Crystal & Space group & Functional & Remark & Result \\
\hline
SnSc2Se3S & Cm, monoclinic & HSE06 & - & cell volume V 364.3 Å³; number of formula units Z 2 \\
In8GeTe14 & P2221, orthorhombic & r²SCAN+rVV10 & - & unit cell volume 1639 Å³; number of formula units Z 2 \\
AgK2Cl3 & P-3m1, trigonal & PBEsol & - & unit cell volume (Z = 1) 156.9 Å³ \\
perovskite-type Sc3BIn & - & PBEsol & - & unit-cell volume 99.38 Å³; number of formula units Z 1; volume per atom 19.88 Å³ \\
NiTi2 & I4/mmm, tetragonal & PBEsol & - & cell volume (Z = 2) 84.43 Å³; volume per atom 14.07 Å³ \\
Cu2Pd3Mg & P-3m1, trigonal & r2SCAN & - & conventional cell volume 83.21 Å³; number of atoms in the cell 6; volume per atom 13.87 Å³ \\
InAlP2 & P-4m2 & r2SCAN & - & volume of the unit cell 183.5 Å³; number of formula units Z 2; volume per atom 22.94 Å³ \\
SrSn2Se4 & Fdd2 & HSE06+D3 & it relaxed far from the starting structure & volume of the conventional unit cell 6288 Å³; number of atoms in the cell 224 \\